Calculated properties

formula  space group  system  theory  remark  result
Cs2I4O11  P21/c  K_Cs defect, Wyckoff 4e, x = 0.37, y = 0.25, z = 0.43  r2SCAN with HSE06 band edges  -  charge-state transition level (2-/0) referenced to the VBM 3.02 eV; charge-state transition level (2-/0) under the CBM 1.31 eV
rhombohedral SmOF  -  V_O defect  HSE06 hybrid DFT  further charges may be stable; 4f levels left out  charge-state transition level (1+/2+) referenced to the VBM 4.02 eV; charge-state transition level (1+/2+) under the CBM 2.22 eV; charge-state transition level (0/1+) referenced to the VBM 4.56 eV; charge-state transition level (0/1+) under the CBM 1.68 eV; charge-state transition level (1-/0) referenced to the VBM 5.62 eV; charge-state transition level (1-/0) under the CBM 0.62 eV
InZn2AgS4  I-42m  In_Zn defect  HSE06 hybrid DFT  -  charge-state transition level (0/1+) referenced to the VBM 2.15 eV; charge-state transition level (0/1+) under the CBM 0.03 eV
MoLa6O12  R-3  La_Mo defect  DD-RSH-CAM  further charges may be stable  charge-state transition level (3-/1-) referenced to the VBM 1.61 eV; charge-state transition level (3-/1-) under the CBM 3.10 eV
rutile SnO2  P42/mnm  Al_Sn defect  HSE06 hybrid DFT  -  charge-state transition level (0/1+) referenced to the VBM 0.28 eV; charge-state transition level (0/1+) under the CBM 2.57 eV; charge-state transition level (1-/0) referenced to the VBM 0.75 eV; charge-state transition level (1-/0) under the CBM 2.09 eV
Ga4HgP4Se  R3m  Si_Ga defect, 3a (0, 0, 0.8)  DD-RSH-CAM  -  charge-state transition level (0/1+) referenced to the VBM 1.75 eV; charge-state transition level (0/1+) under the CBM 0.00 eV
ordered Hf0.75Zr0.25O2  P-1  Nb_Zr defect  HSE06 hybrid DFT  -  charge-state transition level (0/1+) referenced to the VBM 3.53 eV; charge-state transition level (0/1+) under the CBM 1.98 eV; charge-state transition level (1-/0) referenced to the VBM 4.29 eV; charge-state transition level (1-/0) under the CBM 1.22 eV
TaLi7O6  R3  V_Li defect, on the 9b lattice site at 0.02, 0.73, 0.56  r2SCAN with HSE06 band edges  further charges may be stable  charge-state transition level (1-/0) referenced to the VBM 1.46 eV; charge-state transition level (1-/0) under the CBM 4.64 eV
ZnCd2O3  Imm2  V_O defect, on the 2b lattice site at 0, 0.5, 0.72  HSE06 hybrid DFT  further charges may be stable  charge-state transition level (1+/2+) referenced to the VBM 1.22 eV; charge-state transition level (1+/2+) under the CBM 0.04 eV; charge-state transition level (0/1+) referenced to the VBM 1.25 eV; charge-state transition level (0/1+) under the CBM 0.01 eV
Bi10O12(SeO4)3  C2  interstitial O  HSE06 hybrid DFT  -  charge-state transition level (0/1+) referenced to the VBM 0.98 eV; charge-state transition level (0/1+) under the CBM 2.93 eV; charge-state transition level (2-/0) referenced to the VBM 1.60 eV; charge-state transition level (2-/0) under the CBM 2.31 eV
SiSe2  I4/mcm  F_Se defect  DD-RSH-CAM  -  charge-state transition level (0/1+) referenced to the VBM 1.06 eV; charge-state transition level (0/1+) under the CBM 2.22 eV; charge-state transition level (1-/0) referenced to the VBM 2.35 eV; charge-state transition level (1-/0) under the CBM 0.93 eV
ordered In1.5Al0.5O3  R-3  N_O defect, 18f (0.02, 0.2, 0.4)  HSE06 hybrid DFT  further charges may be stable  charge-state transition level (0/3+) referenced to the VBM 1.24 eV; charge-state transition level (0/3+) under the CBM 2.09 eV; charge-state transition level (1-/0) referenced to the VBM 1.98 eV; charge-state transition level (1-/0) under the CBM 1.35 eV
ilmenite-type MgGeO3  -  Sb_Ge defect  DD-RSH-CAM  -  charge-state transition level (1-/1+) referenced to the VBM 6.54 eV; charge-state transition level (1-/1+) under the CBM 1.14 eV
LaHPo  P-6m2  interstitial Po  HSE06 hybrid DFT  further charges may be stable  charge-state transition level (1-/0) referenced to the VBM 1.71 eV; charge-state transition level (1-/0) under the CBM 0.52 eV
LaTa3O9  Pnma  La vacancy  r2SCAN with HSE06 band edges  -  charge-state transition level (1-/1+) referenced to the VBM 1.08 eV; charge-state transition level (1-/1+) under the CBM 3.21 eV; charge-state transition level (3-/1-) referenced to the VBM 1.09 eV; charge-state transition level (3-/1-) under the CBM 3.20 eV
ZnMg2SeS2  Cmc21  F_Se defect  r2SCAN with HSE06 band edges  -  charge-state transition level (0/1+) referenced to the VBM 2.71 eV; charge-state transition level (0/1+) under the CBM 1.10 eV